Computed values

Formula	Symmetry	Case	Method	Remark	Result
Ag3UI2Cl6	No. 12	-	r²SCAN+U	-	E$_{hull}$ 33 meV/atom; volumetric mass density 4.67 g/cm³
Y$_{4}$Ir$_{2}$Au	R$\bar{3}$m, rhombohedral	-	DFT-r2SCAN	-	enthalpy of formation -0.84 eV per atom
Pd$_{8}$InGa$_{2}$	C2/m, monoclinic	-	DFT-r2SCAN	-	Pd 4d electron count per atom (filled states) 9.3; occupied Pd 4d band center relative to the Fermi level -2.81 eV; In 5s electron count per atom (filled states) 1.1; occupied In 5s band center relative to the Fermi level -6.30 eV; In 5p electron count per atom (filled states) 2.0; occupied In 5p band center relative to the Fermi level -3.51 eV
KEuPSe$_{4}$	P2$_{1}$/m, monoclinic	-	vdW-DF2	-	enthalpy of formation -1.00 eV per atom
K$_{2}$Mn$_{3}$Te$_{4}$	Ibam, orthorhombic	-	r²SCAN+rVV10	-	constant-volume specific heat (Cv, 298 K) 0.289 J g⁻¹ K⁻¹
Pb$_{2}$Si$_{7}$Ge	Cm, monoclinic	-	DFT-r2SCAN	-	enthalpy of formation 0.21 eV per atom
monolayer PdSe2 on TiS2	-	-	r²SCAN+rVV10	-	energy per unit area to separate the interface into unrelaxed slabs 0.294 J m⁻²; out-of-plane spacing between the 2D layer and the electrode 3.01 Å; contact work function 5.94 eV; sheet-induced vacuum level shift -0.425 eV
PbAl$_{2}$O$_{4}$	Ama2, orthorhombic	absolute temperature 600 K	DFT-r2SCAN	-	κ$_{ph}$ ∥ a 1.4 W/mK; b-axis lattice thermal conductivity 1.8 W/mK; LTC along the c-axis 1.2 W/mK
WCr$_{2}$Al	Imm2, orthorhombic	-	DFT-r2SCAN	-	Bader partial charge averaged over W sites -1.17 e; Bader partial charge averaged over Cr sites 0.05 e; Bader partial charge averaged over Al sites 1.07 e
crystalline Nb3ZrN4 on amorphous HfSiO4 with 2 O/nm² between them	-	-	DFT-r2SCAN	a learned potential made the glass	workfunction of the detached gate metal 4.845 eV; work per unit area to separate the interface without relaxation 2.603 J m⁻²
ScPo (01$\bar{1}$2)	R$\bar{3}$m, rhombohedral	-	DFT-r2SCAN	-	workfunction 3.40 eV
ZnBe$_{3}$Te$_{4}$	P$\bar{4}$3m, cubic	holes in the valence band	r²SCAN with spin–orbit coupling	-	highest power factor normalised by the relaxation time at 300 K 5.8 ×10¹⁰ W/(m K² s); highest power factor normalised by the relaxation time at 600 K 17 ×10¹⁰ W/(m K² s); highest power factor normalised by the relaxation time at 900 K 32 ×10¹⁰ W/(m K² s)
Nb$_{3}$CrMn$_{2}$	P4/mmm, tetragonal	-	DFT-r2SCAN	-	magnetisation μ$_{0M}$ 0.10 T; degree of spin polarisation at the Fermi energy -27 %
MgRuSi	I4mm	-	DFT-r2SCAN	-	plasma frequency ω$_{p}$ 1.28 eV; root-mean-square Fermi velocity 3.20 ×10⁵ m/s; product of electrical resistivity ρ and carrier mean free path λ 117 ×10⁻¹⁶ Ω m²; lowest plasma frequency ω$_{p}$ 1.14 eV; maximum Drude plasma frequency 1.53 eV; resistivity scaling figure of merit ρλ for the best axis 95.9 ×10⁻¹⁶ Ω m²
AcOBr	P4/nmm	(100) surface, 4.3 Å film	r²SCAN+D3(BJ)-ATM	-	surface electron affinity χ 2.10 eV
In$_{3}$AlAs$_{4}$	Pm, monoclinic	-	PET-MAD-S 1.6 (machine-learned potential)	-	softest optical mode frequency at q = 0 (negative if unstable) 45.67 1/cm